Calculated properties

| formula | space group | functional | result |
|---|---|---|---|
| BaSrPtO3 | C2/m | r²SCAN | square root of the per-axis mean-square displacement (MSD) of Ba at 298 K 0.080 angstrom; square root of the per-axis mean-square displacement (MSD) of Sr at 298 K 0.091 angstrom; square root of the per-axis mean-square displacement (MSD) of Pt at 298 K 0.064 angstrom; square root of the per-axis mean-square displacement (MSD) of O at 298 K 0.116 angstrom |
| Pd2NbAl | P4/mmm | r²SCAN | square root of the per-axis mean-square displacement (MSD) of Pd at 298 K 0.071 angstrom; square root of the per-axis mean-square displacement (MSD) of Nb at 298 K 0.068 angstrom; square root of the per-axis mean-square displacement (MSD) of Al at 298 K 0.073 angstrom |
| Sc2Ti4O9 | Cc | r²SCAN+U | square root of the per-axis mean-square displacement (MSD) of Sc at 298 K 0.065 angstrom; square root of the per-axis mean-square displacement (MSD) of Ti at 298 K 0.064 angstrom; square root of the per-axis mean-square displacement (MSD) of O at 298 K 0.073 angstrom |
| SrCa2O3 | P-3m1 | r²SCAN | square root of the per-axis mean-square displacement (MSD) of Sr at 298 K 0.071 angstrom; square root of the per-axis mean-square displacement (MSD) of Ca at 298 K 0.074 angstrom; square root of the per-axis mean-square displacement (MSD) of O at 298 K 0.080 angstrom |